Task: estimate the DFT (PBEsol) result for SrPb2S3 (strontium lead sulfide) (No. 164).
Answer: unit cell volume 157.0 Å³, number of formula units Z 1 and volume per atom 26.17 Å³

Q: What does HISS give for SiTe2 (silicon ditelluride) (No. 205)?
A: The unit cell volume (12 atoms) is 300.6 Å³.

Q: What does DFT (r2SCAN) give for Fe2Ni5Ir (Pbam)?
A: The unit cell volume (16 atoms) is 183.2 Å³.

Task: estimate the vdW-DF result for Pd3Se2 (palladium selenide) (No. 155).
Answer: unit cell volume (hexagonal axes) 315.6 Å³ and number of atoms in the cell 15

Task: estimate the PET-OMat-S (machine-learned potential) result for Zn6CTeCl6 (P4/mmm).
Answer: unit cell volume (14 atoms) 280.2 Å³ and volume per atom 20.02 Å³

Task: estimate the PET-MAD-S 1.6 (machine-learned potential) result for MoSi2 (moly disilicide) (No. 225).
Answer: unit cell volume (12 atoms) 200.9 Å³ and volume per atom 16.74 Å³

Q: What does r2SCAN+rVV10 give for SrP6N12H4 (No. 64)?
A: The unit cell volume is 974.3 Å³ and the number of atoms in the cell is 92.

Q: What does DFT (r2SCAN) give for Zr3GeC2 (No. 194)?
A: The unit cell volume is 185.2 Å³ and the number of atoms in the cell is 12.

Task: estimate the DFT (r2SCAN) result for SrNb2O6 (P21/c).
Answer: unit cell volume (Z = 4) 477.4 Å³ and volume per atom 13.26 Å³

Q: What does EAM (force field) give for the Ag-Cu compound Ag3Cu (No. 187)?
A: The unit cell volume is 63.31 Å³ and the number of formula units Z is 1.

Task: estimate the DFT (r2SCAN) result for HfMn3P2 (I4mm).
Answer: unit cell volume 164.8 Å³ and number of formula units Z 2

Task: estimate the r2SCAN+rVV10 result for Ca2Ir3As (calcium iridium arsenide) (No. 166).
Answer: unit cell volume (hexagonal axes, Z = 3) 314.7 Å³